{"formula": "15R-ZnS", "sg": "R3m", "xc": "r²SCAN", "volume of the unit cell (hexagonal axes, Z = 15) [Å³]": 587.4}
{"formula": "ZrPtSe2Te2", "sg": "#8", "xc": "r²SCAN+D3(BJ)", "volume of the unit cell (12 atoms) [Å³]": 311.7}
{"formula": "Nd2Cu2O2SeS", "sg": "#99", "xc": "r²SCAN", "volume of the unit cell (8 atoms) [Å³]": 135.5}
{"formula": "Cr2OCl2", "sg": "#70", "xc": "r²SCAN+U", "volume of the unit cell [Å³]": 754.4, "number of atoms in the cell": 40, "volume per atom [Å³]": 18.86}
{"formula": "copper molybdenum oxide (Cu3Mo2O9)", "sg": "#2", "xc": "r²SCAN", "volume of the unit cell (28 atoms) [Å³]": 375.5}
{"formula": "cerium sulfide (CeS)", "sg": "#225", "xc": "MACE-MPA-0 (machine-learned potential)", "volume of the unit cell [Å³]": 184.9, "number of atoms in the cell": 8, "volume per atom [Å³]": 23.11}
{"formula": "TlGeSbI6", "sg": "#149", "xc": "r²SCAN", "volume of the unit cell (9 atoms) [Å³]": 393.7}
{"formula": "titanium platinum silicide (TiPt6Si4)", "sg": "#187", "xc": "GGA-PBEsol", "volume of the unit cell [Å³]": 163.1, "number of atoms in the cell": 11}
{"formula": "cesium silver yttrium chloride (CsAg2YCl6)", "sg": "#148", "xc": "TM", "volume of the unit cell (hexagonal axes) [Å³]": 959.2, "number of formula units Z": 3, "volume per atom [Å³]": 31.97}
{"formula": "potassium zirconium tungsten oxide (K2ZrWO6)", "sg": "#123", "xc": "TPSS", "volume of the unit cell (10 atoms) [Å³]": 135.1}
{"formula": "MgLi2SiTe4", "sg": "#121", "xc": "AM05", "volume of the unit cell (Z = 2) [Å³]": 485.1}
{"formula": "copper scandium gallium oxide (Cu2ScGaO4)", "sg": "#164", "xc": "LDA", "volume of the unit cell (Z = 1) [Å³]": 91.90, "volume per atom [Å³]": 11.49}
{"formula": "Mg2SI2", "sg": "#164", "xc": "r²SCAN+rVV10", "volume of the unit cell (Z = 1) [Å³]": 133.8, "volume per atom [Å³]": 26.76}
{"formula": "chalcopyrite CuGaTe2", "xc": "HSE06+D3", "volume of the unit cell (16 atoms) [Å³]": 419.7, "volume per atom [Å³]": 26.23}
{"formula": "FeAsSe", "sg": "P212121", "xc": "r²SCAN", "volume of the unit cell (12 atoms) [Å³]": 194.3}
{"formula": "Ti2CN", "sg": "#123", "xc": "SevenNet-0 (machine-learned potential)", "volume of the unit cell (Z = 1) [Å³]": 39.42}
{"formula": "YMg5 intermetallic", "sg": "#191", "xc": "r²SCAN", "volume of the unit cell (6 atoms) [Å³]": 150.1}
{"formula": "BaSbH", "sg": "#160", "xc": "PET-MAD-S 1.6 (machine-learned potential)", "volume of the unit cell (hexagonal axes) [Å³]": 272.3, "number of formula units Z": 3}
{"formula": "calcium aluminum carbide (CaAlC2)", "sg": "#1", "xc": "r²SCAN+rVV10", "volume of the unit cell [Å³]": 846.1, "number of atoms in the cell": 64}
{"formula": "rubidium fluoride (RbF)", "sg": "#38", "xc": "r²SCAN+rVV10", "volume of the unit cell [Å³]": 779.6, "number of formula units Z": 20}
{"formula": "Rb2CrH5", "sg": "P4/mmm", "xc": "r²SCAN", "remark": "not the ground state", "volume of the unit cell (Z = 1) [Å³]": 144.7, "volume per atom [Å³]": 18.09}
{"formula": "Zr2Pt2GeC", "sg": "R3m", "xc": "GGA-PBEsol", "volume of the unit cell (hexagonal axes) [Å³]": 319.9, "number of formula units Z": 3}
{"formula": "Hf5ZrRuS", "sg": "P1", "xc": "r²SCAN", "volume of the unit cell [Å³]": 162.8, "number of formula units Z": 1}
{"formula": "nickel zinc selenide (Ni5ZnSe)", "sg": "#123", "xc": "SevenNet-l3i5 (machine-learned potential)", "volume of the unit cell [Å³]": 87.91, "number of atoms in the cell": 7}